Simulation summary

Compound, Space group, Functional, Result
VSi, "P213, no. 198", TPSS, cell volume 104.1 Å³; number of formula units Z 4
ordered Hf0.5Ti0.5Ga, "P4/mmm, no. 123", r2SCAN-L, unit cell volume 67.08 Å³; number of atoms in the cell 4; volume per atom 16.77 Å³
Ag6Mo10O33, P-1, r2SCAN+rVV10, volume of the conventional unit cell 636.0 Å³; number of atoms in the cell 49
InTi4Se8, "R-3m, no. 166", r2SCAN+rVV10, conventional cell volume (hexagonal axes) 931.7 Å³; number of atoms in the cell 39; volume per atom 23.89 Å³